formula  symmetry  system  method  largest single-site spin moment (m_max) [μ_B]
RhNiCs2S4  P2/m, monoclinic  SL with (m, n) = (1, 1)  HSE06  1.290